{"compound": "AlCo2", "space_group": "#140", "method": "OFR2", "remark": "another spin order may be lower", "total spin moment per formula unit [μB]": 2.57}
{"compound": "LaYO2(O2)", "space_group": "Cm", "method": "HSE", "total magnetic moment [μB/formula unit]": 0.00}
{"compound": "CoRh", "space_group": "#166", "method": "GGA-PBE", "remark": "another spin order may be lower", "total magnetic moment [μB/formula unit]": 2.17}
{"compound": "LaBaGe6", "space_group": "#187", "method": "r²SCAN", "total spin moment [μB/formula unit]": 0.00}
{"compound": "CrScSr2AsO3", "space_group": "#129", "method": "r²SCAN", "net moment [μB/formula unit]": 0.00}
{"compound": "Ga5NiSr2Si", "space_group": "#47", "method": "r²SCAN", "total magnetic moment per formula unit [Bohr magnetons]": 0.00}
{"compound": "Mn4Ge2CN", "space_group": "P-3m1", "method": "r²SCAN", "magnetic moment [μB/formula unit]": 0.00}
{"compound": "MnBa2S4", "space_group": "#69", "method": "GGA-PBEsol", "remark": "not the ground state", "magnetic moment [μB/formula unit]": 0.00}
{"compound": "PtThP", "space_group": "#109", "method": "r²SCAN", "total magnetic moment [μB/formula unit]": 0.00}
{"compound": "CoMn6Ge", "space_group": "#12", "method": "r²SCAN", "remark": "doubtful; another spin order may be lower", "magnetic moment [μB per formula unit]": 13.45}
{"compound": "VSrBaO4", "space_group": "#107", "method": "r²SCAN+U", "net moment per formula unit [μB]": 0.00}
{"compound": "ZnFeZr6", "space_group": "#12", "method": "r²SCAN", "total spin moment per formula unit [μB]": 0.00}